Simulation summary

Crystal, Space group, System, Functional, Surface EA [eV]
K2TiF5, Pnma, "(001) surface, ending in K over 2 F, K and 2 F, from the bulk band edges", hybrid DFT (HSE06), 0.4